DFT results

When a (011)-oriented YCo2RhSi2 surface (Imma) (Si-terminated, with Si and Co2Rh2 beneath) is calculated with r²SCAN, the vacuum work function is 4.84 eV.
We ran r²SCAN on Ba2Au6AlBi (R-3m) and found that its energy width ΔE of the hyperbolic window is 0.00 eV and its avg. Im ε_inter for λ from 800 to 2500 nm is 35.
We ran r2SCAN+rVV10 with HSE06 band edges on SnSe2 on SnS2 and found that its conduction band step from the bottom layer to the top layer is -0.135 eV.
We ran r²SCAN on Ta2Co12P7 (P-6) and found that its number of electrons in occupied 5d states per Ta atom is 4.2, its tantalum 5d band centre (filled states only, Fermi level at zero) is -3.39 eV, its number of electrons in occupied 3d states per Co atom is 7.9, its cobalt 3d band centre (filled states only, Fermi level at zero) is -2.44 eV, its number of electrons in occupied 3p states per P atom is 3.7 and its phosphorus 3p band centre (filled states only, Fermi level at zero) is -5.96 eV.
When ScMgZr2O (P4/mmm) is calculated with r²SCAN, the single-crystal elastic constant C11 is 162 GPa, the single-crystal elastic constant C12 is 104 GPa, the single-crystal elastic constant C13 is 77.0 GPa, the single-crystal elastic constant C33 is 173 GPa, the single-crystal elastic constant C44 is 72.2 GPa and the single-crystal elastic constant C66 is 40.6 GPa.
When Hf5MoIn2 (I4/mmm) is calculated with r²SCAN, the number of electrons in occupied 5p states per In atom is 2.4 and the indium 5p band centre (filled states only, Fermi level at zero) is -2.58 eV.
When a (001)-oriented Ba3ScRuAsO4 surface (P4/nmm) is calculated with r2SCAN+rVV10, the surface energy per unit area is 0.59 J/m².
When YZrRh (Pnma) is calculated with r²SCAN, the optical reflectivity R at 450 nm is 46 %, the optical reflectivity R at 550 nm is 43 %, the optical reflectivity R at 633 nm is 48 % and the optical reflectivity R at 650 nm is 49 %.
When YSc3O8 (Cm) is calculated with r²SCAN (remark: without LO-TO splitting), the highest optical phonon frequency at Γ is 951 cm^-1.
We ran r2SCANh on V3O4 (Fdd2) and found that its computed minimum vertical gap between the valence and conduction bands is 1.20 eV, its ρ_calc is 5.09 g/cm^3 and its E_compound − E_competing phases is 17 meV/atom.
We ran r²SCAN on TiVW (Imma) and found that its density of states at the Fermi level with spin-orbit coupling is 1.32 per eV per atom and its E_coh (SOC) is 5.60 eV atom⁻¹.
We ran Boltzmann equation in PET-MAD, on a structure that the potential relaxed and DFT didn't on Cs2CdGeTe2Se2 (C2/c) (temperature: 300) and found that its mean ratio of phonon linewidth to phonon frequency at 300 K from the Boltzmann equation with MLIP force constants is 9.66 %.
We ran LDA on Sc2S2Se (R-3m) and found that its mean atomic volume is 20.8 Å^3/atom.
We ran AM05 on ordered CdS0.5Te0.5 (Pmc21) and found that its mean atomic volume is 29.7 Å^3/atom.
We ran r²SCAN on ZnHfN2 (I-42d) and found that its maximum longitudinal piezoelectric stress coefficient is 0.06 C/m2, its maximum longitudinal piezoelectric strain coefficient is 0.4 pC/N, its largest shear component of the piezoelectric strain tensor is 1.5 pC/N, its magnitude of dh is 0.0 pC/N, its largest longitudinal open-circuit electric field per unit uniaxial stress is 3.8 mV m/N and its highest electromechanical coupling constant K² (thickness mode) is 0.0 %.
When Sr5Se4Te (I4/m) is calculated with GGA-PBEsol, the mean atomic volume is 31.0 Å^3/atom.
When Hg16Cd15TcO16Se16 (P1) is calculated with r²SCAN, the ρ_calc is 7.82 g/cm^3 and the E_coh is 2.41 eV atom⁻¹.
We ran r²SCAN on Li5AlS4 (P21/m) and found that its formation energy per atom is -1.49 eV atom⁻¹.
When Sc2Ir3Al (Cmmm) is calculated with r²SCAN, the absolute value of the nuclear quadrupole coupling constant of aluminum is 3.10 MHz and the highest ν_NQR(Al) is 0.835 MHz.
We ran r2SCAN+rVV10 shifted to the HSE06 gap on Bi3AsS6 (P21/m) and found that its refractive index in the long-wavelength limit is 3.39, its ε∞ is 11.5, its index of refraction at 589 nm is 3.98, its birefringence in the long-wavelength limit is 0.424, its birefringence Δn at 589 nm is 0.765 and its photon energy hν at the 1 per micron onset of direct absorption is 1.36 eV.
We ran HSE on MgNi2O4 (C2/m) and found that its largest sphere-integrated Ni moment magnitude is 1.70 μ_B and its largest sphere-integrated O moment magnitude is 0.17 μ_B.
We ran r²SCAN on Hf4Rh2In5 (P2/m) and found that its number of electrons in occupied 5p states per In atom is 2.2 and its indium 5p band centre (filled states only, Fermi level at zero) is -3.10 eV.
We ran GGA-PBEsol on TaRuGe (P-6m2) and found that its direction-averaged ρλ is 9.736 10⁻¹⁶ Ω m², its resistivity–mean free path product in the basal plane is 13.76 10⁻¹⁶ Ω m², its (ρλ)_c is 6.142 10⁻¹⁶ Ω m², its Poisson's ratio (Voigt–Reuss–Hill average) is 0.326, its isotropic aggregate VP is 5.294 km/s and its isotropic aggregate VS is 2.693 km/s.
We ran GGA-PBEsol on MgZnSSe (R3m) (-2% biaxial strain in the (10-10) plane) and found that its mean atomic volume is 22.0 Å^3/atom.
When an Al_Ge center in chalcopyrite zinc germanium diarsenide is calculated with HSE, the E(−/0) - E_VBM is 0.01 eV and the E_CBM - E(−/0) is 1.02 eV.
We ran r2SCAN+rVV10 with HSE06 band edges on a H_i center in Ag2Al2Te3S (C2) and found that its E(−/+) - E_VBM is 0.85 eV and its E_CBM - E(−/+) is 1.31 eV.
We ran r2SCAN and r2SCAN+rVV10 on ordered Mg0.5Cd0.5Se (R3m) and found that its ordinary refractive index is 2.288 and its refractive index for polarisation parallel to the c-axis is 2.271.
When ScAg3In (Cmcm) is calculated with r²SCAN, the energy width ΔE of the hyperbolic window is 0.00 eV and the avg. Im ε_inter for λ from 800 to 2500 nm is 32.
We ran r2SCAN with HSE06 band edges on a N_S center in cubic sodium monosulfide and found that its full width at half maximum of the emission band at 300 K for hole capture at charge -1 is 0.46 eV.
We ran r²SCAN on LiZrCu4 (F-43m) and found that its ρ_calc is 7.077 g/cm^3, its average nearest-neighbour interatomic distance is 2.573 Å, its lattice constant a is 6.915 Å and its Li-site bond length averaged over the 16 nearest neighbours is 2.897 Å.
We ran r²SCAN on a CuS contact on 4H-SiC(000-1) and found that its specific interfacial energy is 0.50 J/m².
We ran r²SCAN on CaMnPdGe2 (I-4m2) and found that its net magnetic moment μ is 0.00 Bohr magnetons per atom.